DFT results

Na5Fe2O8 (space group Cmm2) / r2SCAN+U / highest magnetic moment on any atom: 2.36 μ_B / magnetization: 0.00 T / FM stabilisation energy against the most favourable competing order: -6 meV per magnetic atom
YCu₂Ge₂ (space group I4/mmm) / GGA-PBEsol / room-temperature resistivity: 12.4 μΩ·cm
TiBrCl (space group P4/nmm) / LDA / ΔH_f: -1.27 eV atom⁻¹
L12 Au₃Pd (space group Pm3̄m) / GGA-PBEsol / crystal density: 17.73 g/cm^3 / average nearest-neighbor distance: 2.848 Å / lattice parameter a: 4.027 Å / average of the 12 shortest interatomic distances from the Pd site: 2.848 Å
Ge, doped with 10^20.62 cm⁻³ Ga, grown at 900 °C with 10^−2.5 bar of hydrogen, annealed at 400 °C / HSE (25% exact exchange in Si, 33% in Ge) defect energies with mass action / log₁₀ of the hole density in cm⁻³: 20.62 / decimal logarithm of the solubility in atoms per cubic centimetre: 20.72
Ni₂FeOsO₆ (space group R3) / r2SCAN+U / crystal density: 7.44 g/cm^3 / energy relative to competing phases: 34 meV per atom
B2AsSb (space group P-4m2) / r²SCAN / volume: 15.9 Å³/atom
ZrMoNb2N4 (space group P-6m2) / r²SCAN / frequency of the lowest Γ-point optical mode (negative values denote imaginary frequencies): 105.5 cm⁻¹
Cs₂GeI₂Br₂ (space group Fmm2) / r2SCAN+rVV10 / volume: 41.7 Å³/atom
zinc-blende SiGe(110) surface, 5.9 Å film, hydrogen-capped / PBE0@PBE / calculated band-gap energy: 2.82 eV; vs measured: Si0.5Ge0.5 (alloy, amorphous): optical gap = 1.43 eV (film, hydrogenated a-Si,Ge:H, about 50 at.% Ge, magnetron sputtered, Tauc plot)
Na₂AgLuCl₆ (space group P2₁/c) / r²SCAN / volume: 24.2 Å³/atom
K₂NaInP₂ (space group Ibam) / r2SCAN+rVV10 / crystal density: 2.86 g/cm^3 / energy relative to competing phases: -54 meV per atom / atomization energy per atom: 2.70 eV atom⁻¹; vs measured: K2NaInP2 (phase not stated): density = 2.813 g/cm³ (orthorhombic, X-ray density)
titanium(IV) telluride, sheet / LDA / frequency of the lowest Γ-point optical mode (negative values denote imaginary frequencies): 96.55 cm⁻¹
W₂Ge₃ (space group I4/mmm) / GGA-PBEsol / frequency of the lowest Γ-point optical mode (negative values denote imaginary frequencies): 90.49 cm⁻¹
YbZn₂Sb₂ (space group P3̄m1) / r2SCAN+rVV10 / magnetization M: 0.00 μ_B/atom
Ga₃NP₂ (space group P3m1) / PET-OMAD-S (machine-learned potential) / Hill shear modulus: 48.77 GPa / Young's modulus E in the Hill approximation: 125.2 GPa / second-order elastic constant C11: 160.6 GPa / second-order elastic constant C12: 61.43 GPa / second-order elastic constant C13: 55.19 GPa / second-order elastic constant C33: 203.7 GPa